DFT results

At the DFT-PBE level, ZrSiC2 (R3m) shows a unit cell volume (hexagonal axes) of 161.3 Å³ and a number of atoms in the cell of 12. At the DFT-PBE level, CoNiO2 (R-3m) shows a unit cell volume (hexagonal axes, Z = 3) of 111.2 Å³.